First-principles data

SOGGA run on MgLaY (space group I4mm) finished: volume = 29.4 Å³ per atom
r²SCAN run on Th3Pt4Al4 (space group Immm, orthorhombic) finished: volume = 20.1 Å³ per atom
rVV10 run on WSTe (space group R3m, rhombohedral), +1% (0001) biaxial strain finished: volume = 22.7 Å³ per atom
r²SCAN run on IrGa4Al (space group I4/mcm, tetragonal) finished: volume = 16.6 Å³ per atom
OFR2 run on YHOSe (space group P21/m, monoclinic), -1.5% (001) biaxial strain finished: volume = 16.0 Å³ per atom
MACE-MPA-0 (machine-learned potential) run on TlNbO3 (space group R3m) finished: volume = 14.4 Å³ per atom
PBEsol run on CaMg5Se6 (space group C2/m), +0.8% biaxial strain in the (100) plane finished: volume = 21.3 Å³ per atom
r2SCAN+U run on SrNi3Pd4O12 (space group Im-3, cubic) finished: volume = 10.6 Å³ per atom
r2SCAN+U run on ZnVAs2O7 (space group P21/c, monoclinic) finished: volume = 12.9 Å³ per atom
PBEsol run on Fe5Si (space group Cmmm) (remark: doubtful: it relaxed to a cell whose proportions differ from the given one's by over 8%) finished: volume = 10.6 Å³ per atom
r²SCAN run on BaCa10Mg2 (space group Fmmm, orthorhombic) finished: volume = 42.6 Å³ per atom
r2SCAN+U+rVV10 run on CoMoF7 (space group P-1, triclinic) finished: volume = 14.1 Å³ per atom
SCAN+rVV10 run on Pt2Si2S3O3 (space group Cm) finished: volume = 16.4 Å³ per atom
r2SCAN+rVV10 run on LiAuI6 (space group P-1, triclinic) finished: volume = 41.2 Å³ per atom
r²SCAN run on SmPt4In (space group F-43m, cubic) finished: volume = 18.5 Å³ per atom
PBEsol run on ordered Cs0.75Rb0.25SnBi (space group Cm, monoclinic) finished: volume = 41.7 Å³ per atom
r²SCAN run on gamma-TiH (space group P42/mmc, tetragonal) finished: volume = 9.9 Å³ per atom
r²SCAN run on TiCoNiCu (space group F-43m, cubic) finished: volume = 11.9 Å³ per atom
r2SCAN+U run on V4O5F7 (space group P1, triclinic) finished: volume = 12.3 Å³ per atom
r2SCAN+rVV10 run on Rh2CuSi (space group Fm-3m, cubic) finished: volume = 12.3 Å³ per atom
TM run on NiCuTe (space group F-43m, cubic), under 15 GPa finished: volume = 14.6 Å³ per atom
r2SCAN+U run on Cs3NaPu2Br9 (space group P-3m1, trigonal) finished: volume = 39.3 Å³ per atom
PBEsol run on CuCdGaS3 (space group Cm), -3% biaxial strain in the (001) plane finished: volume = 19.7 Å³ per atom
r²SCAN run on FeMo3Al2 (space group P3m1, trigonal) (remark: not the ground state) finished: volume = 14.7 Å³ per atom